Cu8 Ga1 (I4/mmm) / HISS / unit cell volume: 219.6 Å³ / number of atoms in the cell: 18 / volume per atom: 12.20 Å³
AgTe2S4 (C2/m) / r²SCAN+rVV10 / unit cell volume: 728.8 Å³ / number of formula units Z: 4 / volume per atom: 26.03 Å³
B2 Ge2 Li2 O10 Ti1 (C2) / r2SCAN meta-GGA / volume of the conventional unit cell: 765.0 Å³ / number of atoms in the cell: 68 / volume per atom: 11.25 Å³
TaSi2 (Cmcm) / DFT-LDA / unit cell volume (12 atoms): 173.6 Å³